the Co5 Ti3(201) surface [No. 65] was studied in r2SCAN meta-GGA, where its workfunction equals 4.0 eV.
Within r2SCAN meta-GGA, the Er2 Rh3 Si1(0001) surface [No. 166] (Si-terminated, with Er beneath) is found to have a workfunction of 3.5 eV.
When WC (P-6m2) is measured, the work function is 3.6 eV (Richardson constant 2.7 A/cm2K2). The (11-20) surface of hexagonal WC [P-6m2] was studied in r2SCAN meta-GGA, where its workfunction equals 4.7 eV.
Within r2SCAN+rVV10, the Cd2 Sb2 Yb1(112̄1) surface [No. 164] (Cd-terminated, with Sb beneath) is found to have a workfunction of 4.6 eV.
the S5 Ta3(11̄3) surface [No. 1] (terminated by 3 S (out of 5 S), with TaS₅ beneath) was studied in r2SCAN meta-GGA, where its workfunction equals 4.5 eV.
the Ge4 Hf3 Sc2(010) surface [No. 62] was studied in r2SCAN meta-GGA, where its workfunction equals 4.8 eV.
Within r2SCAN meta-GGA, the Co3 Y1(010) surface [No. 63] is found to have a workfunction of 3.2 eV.
The (10-10) surface of TiCoAl [P63/mmc] (7.2 Å film) was studied in r2SCAN meta-GGA, where its workfunction equals 3.3 eV.
the Bi1 Sb1 Y2(101̄1) surface [No. 166] (terminated by half a plane of Bi, with Y beneath) was studied in r2SCAN+rVV10, where its workfunction equals 4.5 eV.
Within DFT (PBEsol), the O1 Sb3 Zr5(0001) surface [No. 193] is found to have a workfunction of 3.3 eV.
the Cu1 La1 Si1(101̄3) surface [No. 194] was studied in r2SCAN meta-GGA, where its workfunction equals 3.0 eV.
The (110) surface of Sc5Te2 [Cmcm] (ending in Te over Sc, Sc and Te) was studied in r2SCAN meta-GGA, where its workfunction equals 3.4 eV.
Within v2-sregTM, the Al2 Co1 Ta1(110) surface [No. 123] (12.0 Å thin film) is found to have a workfunction of 4.5 eV.
the Sb1 Se1 Te1(100) surface [No. 12] (18.8 Å thin film) was studied in HSE06 hybrid DFT (remark: doubtful), where its workfunction equals 5.5 eV.
Within r2SCAN meta-GGA, the P1 Zr3(110) surface [No. 62] is found to have a workfunction of 3.8 eV.
the Bi1 O7 Ti8(130) surface [No. 65] (terminated by half a plane of Bi, with O beneath) was studied in r2SCAN meta-GGA, where its workfunction equals 4.2 eV.
Within r2SCAN+rVV10, the Ca2 Fe2 Ge2 N1(010) surface [No. 12] (5.9 Å thin film) is found to have a workfunction of 3.9 eV.
the Fe2 Ga3 Mn4(011̄3) surface [No. 164] was studied in r2SCAN meta-GGA, where its workfunction equals 4.5 eV.
Within r2SCAN meta-GGA, the Al1 Mn1 Ru2(111) surface [No. 225] (terminated by half a plane of Mn, with Ru beneath) is found to have a workfunction of 4.0 eV.
the Ge2 Sc1(021) surface [No. 63] was studied in r2SCAN meta-GGA, where its workfunction equals 4.7 eV.
Within DFT (PBEsol), the Ru1 Sn4(111) surface [No. 68] is found to have a workfunction of 4.2 eV.
the C1 Si1 Ta3(150) surface [No. 63] was studied in r2SCAN meta-GGA, where its workfunction equals 4.1 eV.
Within r2SCAN meta-GGA, the Hf1 Nb8(203) surface [No. 12] (Hf1 Nb8-terminated, with Hf1 Nb8 beneath) is found to have a workfunction of 4.5 eV.
the As2 Ca1 Ni2(001) surface [No. 139] (As-terminated, with 2 Ni beneath) was studied in r2SCAN meta-GGA, where its workfunction equals 4.8 eV.